Simulation summary

Sr2Zn2Sb2O (P63/mmc, No. 194), (11-20) surface plane, terminated by Sr2Zn2Sb2O over Sr2Zn2Sb2O
functional: DFT (r2SCAN)
outward relaxation of surface Zn atoms relative to the slab center: -0.18 Å
outward relaxation of surface Sb atoms relative to the slab center: 0.18 Å
outward relaxation of surface O atoms relative to the slab center: -0.18 Å

BiCuOSe (bismuth copper oxyselenide) (P4/nmm, No. 129), (101) surface plane, terminated by Bi over CuO
functional: DFT (r2SCAN)
outward relaxation of surface Bi atoms relative to the slab center: -0.19 Å

InZr4N3 (indium zirconium nitride) (P63/mmc, No. 194), (10-10) surface plane, terminated by In (out of InZr2N2) over 2 Zr (out of Zr4N2), 2 N (out of InZr2N2), InZr2 (out of InZr2N2), Zr2N2 (out of Zr4N2), Zr2N2 (out of InZr2N2) and InZr2N2
functional: DFT (r2SCAN)
outward relaxation of surface In atoms relative to the slab center: -0.10 Å

YNiP (yttrium nickel phosphide) (P63/mmc, No. 194), (10-10) surface plane, terminated by half a layer of Y over NiP
functional: DFT (r2SCAN)
outward relaxation of surface Y atoms relative to the slab center: -0.28 Å

Ni(N2H5)2(SO4)2 (nickel hydrazinium sulfate) (P-1, No. 2), (100) surface plane, terminated by O (out of SO2) over H, SO (out of SO2) and O
functional: r²SCAN+U+rVV10
outward relaxation of surface O atoms relative to the slab center: -0.42 Å

MgNb2S4 (magnesium niobium sulfide) (Pnnm, No. 58), (010) surface plane, terminated by half a layer of Mg over 2 S
functional: DFT (r2SCAN)
outward relaxation of surface Mg atoms relative to the slab center: -0.32 Å

GeSiO4 (P3121, No. 152), (01-11) surface plane, terminated by half a layer of GeO2 over GeO2 and Si
functional: DFT (r2SCAN)
outward relaxation of surface Ge atoms relative to the slab center: 0.36 Å

FeB-type YbCu, (210) surface plane, terminated by Cu over Yb
functional: DFT (r2SCAN)
outward relaxation of surface Cu atoms relative to the slab center: -0.20 Å